[PBEsol+DMFT] RuCrAs₂ [Pmc2₁], on the lattice of RuCrP2: electronic specific-heat coefficient γ = 8.160 mJ/(mol K²)
[PBEsol+DMFT] LuCu₆S₈ [Fm3̄m]: electronic specific-heat coefficient γ = 8.92 mJ/(mol K²)
[DFT (r2SCAN)] Pd₃Ga₇ [Im3̄m]: energy above the convex hull = 0.0 meV/atom, energy of cohesion = 3.64 eV atom⁻¹, Fermi-level density of states = 0.20 per eV per atom, γ_bare = 4.8 mJ/(mol K²), ρ = 7.92 g/cm3
[PBEsol+DMFT] ZrTiAs [I4/mmm], (100) surface, 3.7 Å film: electronic specific-heat coefficient γ = 13.311 mJ/(mol K²)
[PBEsol+DMFT] Ni₃Sb [Pm3̄m]: electronic specific-heat coefficient γ = 16.056 mJ/(mol K²)
[DFT (r2SCAN)] Y₂AsSe [P4/mmm]: energy above the convex hull = 10 meV/atom, energy of cohesion = 5.38 eV atom⁻¹, Fermi-level density of states = 0.31 per eV per atom, γ_bare = 2.88 mJ/(mol K²), ρ = 5.69 g/cm3
[DFT (r2SCAN)] Ba₆RhAgAu [P3̄1c]: energy above the convex hull = 17 meV/atom, energy of cohesion = 3.00 eV atom⁻¹, Fermi-level density of states = 0.62 per eV per atom, γ_bare = 13.05 mJ/(mol K²), ρ = 4.83 g/cm3, formation enthalpy with spin-orbit coupling = -0.331 eV atom⁻¹
[DFT (r2SCAN)] Cu₂SiTe₂Se [Cmc2₁]: CV at 50 K = 55.2 J/(mol K), CV at 100 K = 100.8 J/(mol K), CV at 200 K = 132.0 J/(mol K), CV at 298 K = 141.0 J/(mol K), CV at 600 K = 147.6 J/(mol K), CV at 1000 K = 148.8 J/(mol K)
[DFT (r2SCAN)] Chevrel-phase LaMo₆S₈: lattice vibrational entropy at 50 K = 30 J/(mol K), lattice vibrational entropy at 100 K = 104 J/(mol K), lattice vibrational entropy at 200 K = 262 J/(mol K), lattice vibrational entropy at 298 K = 386 J/(mol K), lattice vibrational entropy at 600 K = 630 J/(mol K), lattice vibrational entropy at 1000 K = 818 J/(mol K)
[r2SCAN+U] Ag₃FeV₂O₈ [C2/c]: lattice vibrational entropy at 50 K = 53 J/(mol K), lattice vibrational entropy at 100 K = 130 J/(mol K), lattice vibrational entropy at 200 K = 263 J/(mol K), lattice vibrational entropy at 298 K = 365 J/(mol K), lattice vibrational entropy at 600 K = 577 J/(mol K), lattice vibrational entropy at 1000 K = 748 J/(mol K)
[DFT (r2SCAN)] Y₄Pd₃Sn [Pmm2]: energy above the convex hull = 47 meV/atom, energy of cohesion = 4.88 eV atom⁻¹, Fermi-level density of states = 0.75 per eV per atom, γ_bare = 14.24 mJ/(mol K²), ρ = 6.94 g/cm3, formation enthalpy with spin-orbit coupling = -0.872 eV atom⁻¹
[DFT (r2SCAN)] Y₂CoIr [Fm3̄m]: energy above the convex hull = 54 meV/atom, energy of cohesion = 5.57 eV atom⁻¹, Fermi-level density of states = 0.33 per eV per atom, γ_bare = 3.08 mJ/(mol K²), ρ = 9.01 g/cm3, formation enthalpy with spin-orbit coupling = -0.531 eV atom⁻¹
[PBEsol+DMFT] CoPtNiSi3 [Pmm2]: electronic specific-heat coefficient γ = 8.742 mJ/(mol K²)
[DFT (r2SCAN)] Rh₂(SeO₃)₃ [P6₃/m]: CV at 50 K = 42 J/(mol K), CV at 100 K = 109 J/(mol K), CV at 200 K = 206 J/(mol K), CV at 298 K = 259 J/(mol K), CV at 600 K = 319 J/(mol K), CV at 1000 K = 337 J/(mol K)
[DFT (r2SCAN)] Mg₁₆Al₁₂Ge [Cm]: energy above the convex hull = 40 meV/atom, energy of cohesion = 2.58 eV atom⁻¹, Fermi-level density of states = 0.36 per eV per atom, γ_bare = 24.6 mJ/(mol K²), ρ = 2.29 g/cm3
[r2SCAN+rVV10] Sr₂NiIrGe₂ [Ibam]: energy above the convex hull = 32 meV/atom, energy of cohesion = 4.66 eV atom⁻¹, Fermi-level density of states = 0.44 per eV per atom, γ_bare = 6.30 mJ/(mol K²), ρ = 6.54 g/cm3, formation enthalpy with spin-orbit coupling = -0.570 eV atom⁻¹